First-principles data

Formula, Space group, Method, Remark, Result
ZrFe, Pm-3m, r²SCAN, -, total magnetic moment 0.00 μB/formula unit
orthorhombic lanthanum indate, -, HSE06, -, total spin moment 0.00 μB/formula unit
rhombohedral K1 Pr1 Te2, R-3m, LDA, other calculations of this phase find no net moment, total moment μ_tot 2.0 μB per formula unit
LaIn3O6, Ia-3, r²SCAN, -, total magnetic moment per formula unit 0.00 μ_B
orthorhombic Co1 Cu1 Fe2, Cmcm, BLYP, another spin order may be lower, total magnetic moment 6.60 μB per formula unit
hexagonal Br3 Co1 H4 N1, P63, r²SCAN, another spin order may be lower, total magnetic moment per formula unit 3.00 μ_B
monoclinic Co1 Ni3 Pd2, P2/m, r²SCAN, another spin order may be lower, total magnetic moment per formula unit 5.00 μB
tetragonal F1 O3 Ti2, P4/mmm, r²SCAN+rVV10, -, total spin moment 0.00 μB per formula unit
Cs2ScAlS4, C2, HSE06, -, total moment μ_tot 0.00 μB per formula unit
tetragonal Al1 Co1 Ir1 Pt1, P4mm, r²SCAN, another spin order may be lower, total spin moment per formula unit 2.61 μB
monoclinic Ac1 Na2 O6 Pu1, P21/c, r²SCAN+U, -, magnetic moment 0.00 μB per formula unit
pyrochlore Sm2Tc2O7, -, r²SCAN, 4f moments left out, magnetic moment 0.00 μB per formula unit
tetragonal Ag1 Al1 Cu2 O4, I-42m, HISS, another spin order may be lower, magnetic moment per formula unit 2.0 μB
Ba2Nb2O5N, I4/mmm, r²SCAN, -, net magnetic moment 0.00 μB per formula unit
L12 HfPt3, Pm-3m, r²SCAN, -, total magnetic moment 0.00 μB/formula unit
AgTeO4, P21/c, r²SCAN, -, total magnetic moment per formula unit 0.00 μ_B